Computed values

When Zr2CSb (P63/mmc) is calculated with DFT (r2SCAN), the imaginary part of the dielectric constant due to interband transitions at 0.5 eV is 36, the imaginary part of the dielectric constant due to interband transitions at 0.75 eV is 35, the imaginary part of the dielectric constant due to interband transitions at 1 eV is 27, the imaginary part of the dielectric constant due to interband transitions at 1.25 eV is 24, the imaginary part of the dielectric constant due to interband transitions at 1.5 eV is 25 and the imaginary part of the dielectric constant due to interband transitions at 2 eV is 16.